| formula | symmetry | system | method | remark | result | experimental value |
|---|---|---|---|---|---|---|
| Ba₂AgAl₃Ge₄ | P-4m2 | - | r2SCAN | - | 5p-projected electron count per Ba site in the occupied bands 5.9; occupied Ba 5p band centre relative to E_F -13.95 eV; 4d-projected electron count per Ag site in the occupied bands 9.8; occupied Ag 4d band centre relative to E_F -5.07 eV; 3p-projected electron count per Al site in the occupied bands 2.1; occupied Al 3p band centre relative to E_F -4.45 eV | - |
| Sr2MgTeO6 | C2/m | Li on Sr's site, in the growth that favours it most | r²SCAN with HSE06 band edges | - | defect formation energy ΔH_D,q (q = +2, E_F = E_V) 1.99 eV; defect formation energy ΔH_D,q (q = 0, E_F = E_V) 2.23 eV; defect formation energy ΔH_D,q (q = -1, E_F = E_V) 3.30 eV | - |
| In₂CrZr₂S₆ | C2/m | - | r2SCAN | - | pressure derivative of the band gap -53.0 meV/GPa; calculated band gap volume deformation potential 2.01 eV; calculated rate of change of the minimum vertical gap with the natural logarithm of volume 2.56 eV; fractional change in magnetic moment per fractional change in volume 0.19; bulk modulus under hydrostatic loading 37.9 GPa | - |
| GaS (gallium monosulfide) | Pnnm | uniaxial strain ε = -1% along [100] | r2SCAN | - | softest optical mode frequency at q = 0 (negative if unstable) 67.55 1/cm; ε_∞ (isotropic average) 6.364; static refractive index n(0) averaged over directions 2.523 | unstrained GaS (P63/mmc): refractive index = 2.715 (at 633 nm); unstrained GaS (hexagonal, P63/mmc): electronic permittivity = 5.3 (along c) |
| MgBeS2 | P-4m2 | - | r²SCAN shifted to the HSE06 gap | - | lowest photon energy with direct absorption coefficient α_dir ≥ 1 μm⁻¹ 4.99 eV; calculated optical absorption onset relative to E_g 0.75 eV; lowest photon energy with direct absorption coefficient α_dir ≥ 10 μm⁻¹ 5.79 eV; direct contribution to the absorption coefficient at 589 nm 0.00 per μm; ideal solar cell efficiency η (thickness L = 0.5 μm, direct absorption) 0.0 % | - |
| ilmenite-type ZnSnO3 | R-3 | -3% uniaxial strain along [0001], other dimensions held | mBJ | - | electron effective mass m* 0.31 m0 | - |
| amorphous Si2Tb2O7 on monolayer WSe2 | - | - | r2SCAN | a learned potential made the glass; this method failed its lab check | ρ (insulator) 5.251 g/cm^3; optical dielectric constant of the insulator 2.980 | - |
| GeV₄Se₄S₄ | F-43m | - | r2SCAN | - | cell volume per atom 20.1 Å3/atom | - |